We ran DFT (r2SCAN) on RuZr2Si2 (C2/m) and found that its real permittivity ε′ at 633 nm is 7.4 and its ε″(633 nm) is 20.
When AlAgCaF6 (P-31c) is calculated with DFT (r2SCAN), the EFG V_zz (Al) is -0.147 ×10²¹ V/m², the η_Q(Al) is 0.00, the magnitude of the Al quadrupole coupling constant is 0.520 MHz, the highest ν_NQR(Al) is 0.156 MHz, the EFG V_zz (F) is 6.26 ×10²¹ V/m² and the η_Q(F) is 0.87.
When orthorhombic perovskite samarium orthoferrite is calculated with r²SCAN+U, the 1D u_rms(Sm) at 0 K is 0.032 Å, the 1D u_rms(Fe) at 0 K is 0.037 Å and the 1D u_rms(O) at 0 K is 0.055 Å.
When Al4NP2Sb (Pm) is calculated with DFT (r2SCAN), the D(E) averaged from about 0.2 eV below to about 0.2 eV above E_F is 0.125 states/eV per atom.
When Co6TaTi5 (Immm) is calculated with r²SCAN + spin-orbit coupling, the spin magnetization μ₀M is 0.45 T.
We ran HSE06 + spin-orbit coupling on electrons in Ba3Rh(CN)3 (P63/m) and found that its thermopower at room temperature for a doping level of 1e+18 cm⁻³ is -461 μV K⁻¹, its thermopower at room temperature for a doping level of 1e+19 cm⁻³ is -267 μV K⁻¹, its thermopower at room temperature for a doping level of 1e+20 cm⁻³ is -102 μV K⁻¹ and its thermopower at room temperature for a doping level of 1e+21 cm⁻³ is -19 μV K⁻¹.
When Ag3SO4F (P-43m) is calculated with DFT (r2SCAN), the largest electro-optic tensor element r_ij is 0.47 pm/V, the maximum n³r is 2.98 pm/V, the largest electro-optic n³r normalised to the permittivity along the field is 0.34 pm/V and the index of refraction is 1.851.
When FeSr2O3F (P4/nmm) is calculated with r²SCAN+U, the average Bader volume per Sr atom is 16.5 Å^3, the average Bader volume per Fe atom is 7.8 Å^3, the average Bader volume per O atom is 13.7 Å^3 and the average Bader volume per F atom is 16.3 Å^3.
We ran DFT (r2SCAN) on Rh3Te2 (Ibam) and found that its reflectivity at 450 nm is 55 %, its reflectivity at 550 nm is 54 %, its reflectivity at 633 nm is 54 % and its reflectivity at 650 nm is 54 %.
When SnGa5 (Immm) is calculated with DFT (r2SCAN), the DOS at E_F is 0.46 per eV per atom.
We ran DFT (r2SCAN) on Zn17Lu2 (P63/mmc) and found that its average Bader volume per Lu atom is 16.0 Å^3 and its average Bader volume per Zn atom is 15.1 Å^3.
Experiment gives Ba(H2PO2)2 (phase not stated) a density of 2.9 g/cm³ (powder). We ran r²SCAN+rVV10 on barium hypophosphite (Ccce) and found that its ΔE_hull is 53 meV per atom, its cohesive energy is 4.38 eV atom⁻¹ and its mass per unit volume is 3.07 g/cm3.